Q: What does r2SCAN meta-GGA give for LaNi5Sn (P63/mmc, no. 194)?
A: The largest sphere-integrated spin magnetic moment is 0.51 μB.

Q: What does r2SCAN meta-GGA give for Cu2MnSnSe2S2 (C2, no. 5)?
A: The largest sphere-integrated spin magnetic moment is 4.17 μB.

Q: What does r2SCAN meta-GGA give for MnInAlS4 (Imma, no. 74)?
A: The largest sphere-integrated spin magnetic moment is 4.34 μB and the altermagnetic stabilisation energy, min E_other − min E_AM is -8.6 meV per magnetic atom.

Q: What does r2SCAN+rVV10 give for monoclinic MnSb2S4 (C2/m)?
A: The largest sphere-integrated spin magnetic moment is 4.31 μB.